Simulation summary

HSE06 + spin-orbit coupling gives holes in half-Heusler HfIrBi (space group F-43m) a peak τ-scaled power factor σS²/τ at 600 K under the constraint abs(S) ≥ 100 μV K⁻¹ of 17 ×10¹⁰ W/(m K² s). HSE06 + spin-orbit coupling gives electrons in BaMg(SO4)2 (space group R-3) a highest power factor normalised by the relaxation time at 300 K of 6.4 ×10¹⁰ W/(m K² s), a highest power factor normalised by the relaxation time at 600 K of 14 ×10¹⁰ W/(m K² s) and a highest power factor normalised by the relaxation time at 900 K of 22 ×10¹⁰ W/(m K² s).